Computed values

r2SCAN+U predicts that BiFeIn2O6 in R3 has a first moment of the normalized bismuth partial phonon density of states of 106 cm^-1, a first moment of the normalized iron partial phonon density of states of 230 cm^-1, a first moment of the normalized indium partial phonon density of states of 169 cm^-1 and a first moment of the normalized oxygen partial phonon density of states of 383 cm^-1.
r2SCAN meta-GGA predicts that Sr3Fe2O5 in Immm (at 2 GPa) has a lowest zone-center optical phonon frequency (negative if imaginary) of 89.17 cm^-1.